At the PBE+D3(BJ) level, GeP (germanium phosphide) (space group C2/m) shows a cell volume V of 474.4 Å³, a number of formula units Z of 12 and a volume per atom of 19.77 Å³.